## YGeRuO6 [P-31c, trigonal], double counting: following, bands: pbesol, kelvin: 600
PBEsol+DMFT at 600 K results
magnetic ions' share of the states at the poorer edge of the gap by DMFT, taken as 0 if there is no gap or a wide band sets it: 51 %

## TiMo7 intermetallic [Im-3m, cubic]
PBEsol+DMFT at 600 K with a fixed double counting results
magnetic ions' share of the states at the poorer edge of the gap by DMFT, taken as 0 if there is no gap or a wide band sets it: 0.00 %

## titanium nickel silicide Ti2NiSi2 [C2/m, monoclinic]
r2SCAN+DMFT at 600 K with a fixed double counting results
magnetic ions' share of the states at the poorer edge of the gap by DMFT, taken as 0 if there is no gap or a wide band sets it: 0.00 %

## Co6NiPd intermetallic [Fm-3m, cubic], double counting: fixed, bands: pbesol, kelvin: 600
PBEsol+DMFT at 600 K with a fixed double counting results
magnetic ions' share of the states at the poorer edge of the gap by DMFT, taken as 0 if there is no gap or a wide band sets it: 0.00 %
mean lasting moment of the Co atoms by DMFT: 1.05 μB